D022 NbPd3 in I4/mmm by optB86b-vdW → volume of the conventional unit cell 121.9 Å³, number of atoms in the cell 8
orthorhombic SnAlMg14 in #38 by r2SCAN meta-GGA → conventional cell volume 708.8 Å³, number of atoms in the cell 32
tetragonal MoPd2O6 in #136 by r2SCAN meta-GGA → unit-cell volume 200.7 Å³, number of formula units Z 2, volume per atom 11.15 Å³
Fe3Co3Ni in R3m by SevenNet-l3i5 (machine-learned potential) → cell volume V (hexagonal axes, 21 atoms) 230.2 Å³, volume per atom 10.96 Å³
monoclinic Ta3HfGdC5 in #8 by r2SCAN meta-GGA → cell volume V 244.4 Å³, number of formula units Z 2
Sr2Au6Si3 in P-62m by r2SCAN meta-GGA → unit cell volume 228.5 Å³, number of formula units Z 1
rhombohedral PtYbF6 in #148 by r2SCAN meta-GGA → unit cell volume (hexagonal axes) 363.1 Å³, number of atoms in the cell 24
tetragonal Ti3HfN4 in #123 by SevenNet-0 (machine-learned potential) → unit-cell volume 81.78 Å³, number of formula units Z 1, volume per atom 10.22 Å³
Li2ZrS3 in C2/m by r2SCAN meta-GGA → cell volume (24 atoms) 432.7 Å³
trigonal Zn2Ag2LaBa in #164 by BLYP → volume of the unit cell (Z = 1) 168.5 Å³, volume per atom 28.08 Å³
rhombohedral SnMg2GeO6 in #146 by r2SCAN meta-GGA → volume of the unit cell (hexagonal axes) 311.4 Å³, number of atoms in the cell 30
rhombohedral CsGeH3 in #160 by r2SCAN meta-GGA → unit cell volume (hexagonal axes, Z = 3) 299.6 Å³